First-principles data

| Crystal | Space group | Theory | Result |
|---|---|---|---|
| full-Heusler Fe2TiSi | - | r2SCAN meta-GGA | unit-cell volume 179.5 Å³; number of formula units Z 4; volume per atom 11.22 Å³ |
| tetragonal CuFeAlSe4 | P4122, tetragonal | r2SCAN meta-GGA | unit-cell volume (Z = 4) 551.6 Å³; volume per atom 19.70 Å³ |
| HfSSe | C2/m | r²SCAN+rVV10 | unit-cell volume (Z = 4) 286.8 Å³ |
| Ti2MoAl5 | Pmm2 | MS-B86bl | unit-cell volume 125.9 Å³; number of formula units Z 1 |
| orthorhombic ZrAg5 | Cmmm, orthorhombic | DFT (PBEsol) | unit-cell volume 210.9 Å³; number of formula units Z 2; volume per atom 17.58 Å³ |
| orthorhombic DyTcFe | Imma, orthorhombic | r2SCAN meta-GGA | unit-cell volume 209.4 Å³; number of formula units Z 4 |
| cubic Li2ZnGe | F-43m, cubic | optB86b-vdW | unit-cell volume (Z = 4) 229.1 Å³ |
| orthorhombic TiGeTe4 | Cmc21, orthorhombic | SevenNet-0+D3(BJ) (machine-learned potential) | unit-cell volume 636.7 Å³; number of atoms in the cell 24 |
| Na2CdGeO4 | Pc | r2SCAN meta-GGA | unit-cell volume 232.6 Å³; number of atoms in the cell 16 |
| cubic Ca3MgO | Pm-3m, cubic | r2SCAN meta-GGA | unit-cell volume 122.0 Å³; number of formula units Z 1; volume per atom 24.39 Å³ |
| BaLa2O3 | P-3m1 | HSEsol+SOC | unit-cell volume (Z = 1) 105.2 Å³ |
| monoclinic Na2AgOsCl8 | P2/m, monoclinic | r²SCAN+rVV10 | unit-cell volume 290.8 Å³; number of atoms in the cell 12 |